Simulation summary

Task: estimate the DFT (r2SCAN) result for GaCo2Ge (space group P4/mmm).
Answer: ε′(633 nm) 5.9 and ε_2 at 633 nm 18

Q: What does DFT (r2SCAN) give for GaRh5Ca2Ge2 (space group P4/mbm)?
A: The ε′(633 nm) is 1.1 and the ε_2 at 633 nm is 22.

Task: estimate the DFT (r2SCAN) result for Sc3Ni2Al7 (space group R-3m).
Answer: ε′(633 nm) 2.9 and ε_2 at 633 nm 24

Q: What does DFT (r2SCAN) give for PtTiCa (space group P4/nmm)?
A: The ε′(633 nm) is -0.79 and the ε_2 at 633 nm is 16.

Task: estimate the DFT (r2SCAN) result for Cu2NiY2 (space group C2/m).
Answer: ε′(633 nm) -7.1 and ε_2 at 633 nm 18

Q: What does DFT (r2SCAN) give for In2Ag4MgSr (space group R-3m)?
A: The ε′(633 nm) is -12 and the ε_2 at 633 nm is 12.

Task: estimate the r2SCAN+rVV10 result for Bi4ZrHf (space group I422).
Answer: ε′(633 nm) 13 and ε_2 at 633 nm 30

Q: What does DFT (r2SCAN) give for In2Ni2Ca (space group C2/m)?
A: The ε′(633 nm) is -8.8 and the ε_2 at 633 nm is 13.

Q: What does DFT (r2SCAN) give for InY2N (space group R-3m)?
A: The ε′(633 nm) is 3.4 and the ε_2 at 633 nm is 14.

Q: What does DFT (r2SCAN) give for InCo2La6 (space group C2/m)?
A: The ε′(633 nm) is -3.1 and the ε_2 at 633 nm is 25.

Task: estimate the DFT (r2SCAN) result for Co2As (space group Fm-3m).
Answer: ε′(633 nm) -3.2 and ε_2 at 633 nm 16

Q: What does DFT (r2SCAN) give for Al3AuPtNiZr3 (space group P-6)?
A: The ε′(633 nm) is 1.6 and the ε_2 at 633 nm is 24.

Q: What does DFT (r2SCAN) give for Sn3Ga2In3 (space group P-1)?
A: The ε′(633 nm) is -35 and the ε_2 at 633 nm is 30.

Task: estimate the DFT (r2SCAN) result for Zn17Pr2 (space group R-3m).
Answer: ε′(633 nm) 2.9 and ε_2 at 633 nm 30

Task: estimate the DFT (r2SCAN) result for Yb3Ag2 (space group P4/mbm).
Answer: ε′(633 nm) -11 and ε_2 at 633 nm 14

Task: estimate the DFT (r2SCAN) result for PtNi2 (space group Cmcm).
Answer: ε′(633 nm) -16 and ε_2 at 633 nm 24

Q: What does DFT (r2SCAN) give for Au3CuBa4 (space group Pmm2)?
A: The ε′(633 nm) is -4.9 and the ε_2 at 633 nm is 7.7.

Task: estimate the DFT (r2SCAN) result for Al4Ag3 (space group I4mm).
Answer: ε′(633 nm) -27 and ε_2 at 633 nm 32

Q: What does DFT (r2SCAN) give for GaZn6Mg2 (space group P-3m1)?
A: The ε′(633 nm) is -34 and the ε_2 at 633 nm is 42.

Q: What does DFT (r2SCAN) give for Ba3Ag2Sn7 (space group Cmmm)?
A: The ε′(633 nm) is -5.4 and the ε_2 at 633 nm is 16.

Task: estimate the DFT (r2SCAN) result for Pd2BaSbP (space group I4/mmm).
Answer: ε′(633 nm) 0.76 and ε_2 at 633 nm 10

Q: What does DFT (r2SCAN) give for GaV4C2Sb (space group P-6m2)?
A: The ε′(633 nm) is 2.3 and the ε_2 at 633 nm is 21.

Q: What does DFT (r2SCAN) give for EuScAs (space group I4/mmm)?
A: The ε′(633 nm) is 7.5 and the ε_2 at 633 nm is 7.3.

Q: What does DFT (r2SCAN) give for Cu3Pt4Hf (space group I4/mmm)?
A: The ε′(633 nm) is 4.7 and the ε_2 at 633 nm is 22.

Task: estimate the DFT (r2SCAN) result for Ni8GeP2 (space group Immm).
Answer: ε′(633 nm) -6.6 and ε_2 at 633 nm 17

Q: What does DFT (r2SCAN) give for Zn7Cu2 (space group P-31m)?
A: The ε′(633 nm) is -28 and the ε_2 at 633 nm is 23.

Q: What does DFT (r2SCAN) give for AlNi2Sr (space group P63/mmc)?
A: The ε′(633 nm) is -2.3 and the ε_2 at 633 nm is 10.

Q: What does DFT (r2SCAN) give for Au4MgSc2Sr (space group R-3m)?
A: The ε′(633 nm) is -8.7 and the ε_2 at 633 nm is 10.

Task: estimate the DFT (r2SCAN) result for In2HgF2 (space group I4/mmm).
Answer: ε′(633 nm) 19 and ε_2 at 633 nm 10

Q: What does DFT (r2SCAN) give for Ga2Mg (space group P63/mmc)?
A: The ε′(633 nm) is 19 and the ε_2 at 633 nm is 85.

Task: estimate the DFT (r2SCAN) result for Bi3Zr5S (space group P63/mcm).
Answer: ε′(633 nm) -2.9 and ε_2 at 633 nm 18

Q: What does DFT (r2SCAN) give for InZn2Au5 (space group Cmmm)?
A: The ε′(633 nm) is -19 and the ε_2 at 633 nm is 18.